PET-OMAD-S+D3(BJ) (machine-learned potential) run on C10H16O5 (P1), at 2 GPa finished: frequency of the lowest Γ-point optical mode (negative values denote imaginary frequencies) = 81.22 cm-1
MACE-MPA-0 (machine-learned potential) run on Co3CuAl2 (P4mm), +3% biaxial strain in the (001) plane finished: frequency of the lowest Γ-point optical mode (negative values denote imaginary frequencies) = 120.0 cm-1
r2SCAN+D3(BJ) run on C14N2H6SeS (P1), at 1.5 GPa finished: frequency of the lowest Γ-point optical mode (negative values denote imaginary frequencies) = 57.78 cm-1
DFT (LDA) run on SrAgAs (P63/mmc) finished: frequency of the lowest Γ-point optical mode (negative values denote imaginary frequencies) = 48.60 cm-1